Ag₂CdZn₃Ga₂S₈ (space group P1, triclinic), holes / HSE06 with spin–orbit coupling / 600 K Seebeck coefficient when doped to 1e+18 carriers per cubic centimeter: 673 uV/K / 600 K Seebeck coefficient when doped to 1e+19 carriers per cubic centimeter: 476 uV/K / 600 K Seebeck coefficient when doped to 1e+20 carriers per cubic centimeter: 285 uV/K / 600 K Seebeck coefficient when doped to 1e+21 carriers per cubic centimeter: 123 uV/K
La₂ZnSnS₅ (space group Cmc2₁, orthorhombic), electrons in the conduction band / r2SCAN with spin–orbit coupling (remark: The undoped crystal's own electrons and holes change the coefficient by 10 μV/K or more up to 10¹⁹ per cm³ at 900 K, and the second set's often at heavier doping and lower temperature too. Those values hang on the gap, and on giving electrons and holes the same relaxation time. r2SCAN usually makes a gap too narrow. HSE06 gives these bands a gap of 1.09 eV) / 600 K Seebeck coefficient when doped to 1e+18 carriers per cubic centimeter: -592 uV/K / 600 K Seebeck coefficient when doped to 1e+19 carriers per cubic centimeter: -400 uV/K / 600 K Seebeck coefficient when doped to 1e+20 carriers per cubic centimeter: -208 uV/K / 600 K Seebeck coefficient when doped to 1e+21 carriers per cubic centimeter: -48 uV/K
Na2Zn2O3 (space group P21/c), electrons / HSE06 with spin–orbit coupling / 600 K Seebeck coefficient when doped to 1e+18 carriers per cubic centimeter: -434 uV/K / 600 K Seebeck coefficient when doped to 1e+19 carriers per cubic centimeter: -241 uV/K / 600 K Seebeck coefficient when doped to 1e+20 carriers per cubic centimeter: -87 uV/K
NaAuTe (space group P6₃/mmc, hexagonal), holes / r2SCAN with spin–orbit coupling (remark: The undoped crystal's own electrons and holes change the coefficient by 10 μV/K or more up to 10²⁰ per cm³ at 300 K, up to 10²⁰ at 600 K and up to 10²⁰ at 900 K, and the second set's often at heavier doping and lower temperature too. Those values, of which some even have their sign reversed, hang on the overlap, and on giving electrons and holes the same relaxation time. r2SCAN can close a real gap) / 600 K Seebeck coefficient when doped to 1e+18 carriers per cubic centimeter: -40 uV/K / 600 K Seebeck coefficient when doped to 1e+19 carriers per cubic centimeter: -33 uV/K / 600 K Seebeck coefficient when doped to 1e+20 carriers per cubic centimeter: 29 uV/K / 600 K Seebeck coefficient when doped to 1e+21 carriers per cubic centimeter: 58 uV/K
Cs₂MgH₄ (space group I4/mmm, tetragonal), holes / HSE06 with spin–orbit coupling / 600 K Seebeck coefficient when doped to 1e+18 carriers per cubic centimeter: 740 uV/K / 600 K Seebeck coefficient when doped to 1e+19 carriers per cubic centimeter: 542 uV/K / 600 K Seebeck coefficient when doped to 1e+20 carriers per cubic centimeter: 344 uV/K / 600 K Seebeck coefficient when doped to 1e+21 carriers per cubic centimeter: 154 uV/K
MgZnO2 (space group Pmc21), electrons / HSE06 with spin–orbit coupling / 600 K Seebeck coefficient when doped to 1e+18 carriers per cubic centimeter: -437 uV/K / 600 K Seebeck coefficient when doped to 1e+19 carriers per cubic centimeter: -244 uV/K / 600 K Seebeck coefficient when doped to 1e+20 carriers per cubic centimeter: -87 uV/K
CdInPSe (space group R3m, rhombohedral), electrons in the conduction band / HSE06 with spin–orbit coupling / 600 K Seebeck coefficient when doped to 1e+18 carriers per cubic centimeter: -286 uV/K / 600 K Seebeck coefficient when doped to 1e+19 carriers per cubic centimeter: -119 uV/K
Sr₃Si₂P₄ (space group C2/c, monoclinic), holes / HSE06 with spin–orbit coupling / 600 K Seebeck coefficient when doped to 1e+18 carriers per cubic centimeter: 668 uV/K / 600 K Seebeck coefficient when doped to 1e+19 carriers per cubic centimeter: 470 uV/K / 600 K Seebeck coefficient when doped to 1e+20 carriers per cubic centimeter: 273 uV/K / 600 K Seebeck coefficient when doped to 1e+21 carriers per cubic centimeter: 91 uV/K
Ag₂GaBS₄ (space group I-4, tetragonal), holes / r2SCAN with spin–orbit coupling / 600 K Seebeck coefficient when doped to 1e+18 carriers per cubic centimeter: 736 uV/K / 600 K Seebeck coefficient when doped to 1e+19 carriers per cubic centimeter: 538 uV/K / 600 K Seebeck coefficient when doped to 1e+20 carriers per cubic centimeter: 343 uV/K / 600 K Seebeck coefficient when doped to 1e+21 carriers per cubic centimeter: 169 uV/K
Sr₃Ge₂B₆O₁₆ (space group P-1, triclinic), electrons in the conduction band / r2SCAN with spin–orbit coupling / 600 K Seebeck coefficient when doped to 1e+18 carriers per cubic centimeter: -523 uV/K / 600 K Seebeck coefficient when doped to 1e+19 carriers per cubic centimeter: -327 uV/K / 600 K Seebeck coefficient when doped to 1e+20 carriers per cubic centimeter: -147 uV/K / 600 K Seebeck coefficient when doped to 1e+21 carriers per cubic centimeter: -35 uV/K
CdZnGe2P4 (space group I-4), electrons / HSE06 with spin–orbit coupling / 600 K Seebeck coefficient when doped to 1e+18 carriers per cubic centimeter: -523 uV/K / 600 K Seebeck coefficient when doped to 1e+19 carriers per cubic centimeter: -330 uV/K / 600 K Seebeck coefficient when doped to 1e+20 carriers per cubic centimeter: -176 uV/K / 600 K Seebeck coefficient when doped to 1e+21 carriers per cubic centimeter: -95 uV/K
Mg₂Ga₂S₅ (space group P-3m1, trigonal), holes / HSE06 with spin–orbit coupling / 600 K Seebeck coefficient when doped to 1e+18 carriers per cubic centimeter: 706 uV/K / 600 K Seebeck coefficient when doped to 1e+19 carriers per cubic centimeter: 508 uV/K / 600 K Seebeck coefficient when doped to 1e+20 carriers per cubic centimeter: 310 uV/K / 600 K Seebeck coefficient when doped to 1e+21 carriers per cubic centimeter: 110 uV/K
Ba₆BiP₃ (space group P2₁/m, monoclinic), electrons in the conduction band / r2SCAN with spin–orbit coupling (remark: The undoped crystal's own electrons and holes change the coefficient by 10 μV/K or more up to 10¹⁸ per cm³ at 600 K and up to 10¹⁹ at 900 K, and the second set's often at heavier doping and lower temperature too. Those values, of which some even have their sign reversed, hang on the gap, and on giving electrons and holes the same relaxation time. r2SCAN usually makes a gap too narrow. HSE06 gives these bands a gap of 0.78 eV) / 600 K Seebeck coefficient when doped to 1e+18 carriers per cubic centimeter: -367 uV/K / 600 K Seebeck coefficient when doped to 1e+19 carriers per cubic centimeter: -422 uV/K / 600 K Seebeck coefficient when doped to 1e+20 carriers per cubic centimeter: -243 uV/K / 600 K Seebeck coefficient when doped to 1e+21 carriers per cubic centimeter: -84 uV/K
Ba₂CuO₂F (space group R-3m, rhombohedral), electrons in the conduction band / r2SCAN with spin–orbit coupling / 600 K Seebeck coefficient when doped to 1e+18 carriers per cubic centimeter: -722 uV/K / 600 K Seebeck coefficient when doped to 1e+19 carriers per cubic centimeter: -524 uV/K / 600 K Seebeck coefficient when doped to 1e+20 carriers per cubic centimeter: -327 uV/K / 600 K Seebeck coefficient when doped to 1e+21 carriers per cubic centimeter: -145 uV/K
Mg2ZnSe2S (space group Cmc21), electrons / HSE06 with spin–orbit coupling / 600 K Seebeck coefficient when doped to 1e+18 carriers per cubic centimeter: -381 uV/K / 600 K Seebeck coefficient when doped to 1e+19 carriers per cubic centimeter: -193 uV/K / 600 K Seebeck coefficient when doped to 1e+20 carriers per cubic centimeter: -60 uV/K
SnAs₄Te₇ (space group P-3m1, trigonal), holes / HSE06 with spin–orbit coupling / 600 K Seebeck coefficient when doped to 1e+19 carriers per cubic centimeter: 146 uV/K / 600 K Seebeck coefficient when doped to 1e+20 carriers per cubic centimeter: 185 uV/K